Calculated properties

Within DFT-HSE06, Ba2Al2Sb3 (C2/m) is found to have a calculated energy band gap of 0.00 eV.
ZrPt2S2Se4 (P3m1) (shear strain of +4.5% between the [11-20] and [1-100] directions) was studied in HISS (remark: doubtful), where its calculated energy band gap equals 0.22 eV.
Within DFT-HSE06, RbNa3Li12Si4O16 (I4/m) is found to have a calculated energy band gap of 6.59 eV.
Ag2Ni (P-3m1) was studied in DFT-HSE06, where its calculated energy band gap equals 0.00 eV.
ScHf2Rh3 (P4/mmm) was studied in HISS, where its calculated energy band gap equals 0.00 eV.
Cs2NaVBr6 (Fm-3m) was studied in DFT-HSE06, where its calculated energy band gap equals 2.63 eV.
CaLa2MoO6 (P21/c) was studied in DFT-r2SCAN, where its calculated energy band gap equals 0.59 eV.
Within MS2, Al3AsS3 (Cm) is found to have a calculated energy band gap of 1.87 eV.
Cd2Zn3S2Te3 (R3m) was studied in DD-RSH-CAM, where its calculated energy band gap equals 1.21 eV.
Within DFT-HSE06, C20H22Cl2N2O6PdS2 (P-1) is found to have a calculated energy band gap of 2.55 eV.
LiLuPdSi (F-43m) was studied in DFT-HSE06, where its calculated energy band gap equals 0.69 eV.
MnSb2F12 (P-1) was studied in DFT-HSE06, where its calculated energy band gap equals 4.64 eV.
CsNaLu2Te4 (Cmcm) was studied in DFT-HSE06, where its calculated energy band gap equals 1.80 eV.
Cu4TiS4 (I-42m) was studied in DFT-HSE06, where its calculated energy band gap equals 2.38 eV.
Ga2Al2NSb3 (P3m1) (on the lattice of Ga2Al2NAs3) was studied in DFT-HSE06, where its calculated energy band gap equals 0.00 eV.
Within DFT-PBEsol, ZrTiN2O (C2/m) is found to have a calculated energy band gap of 0.55 eV.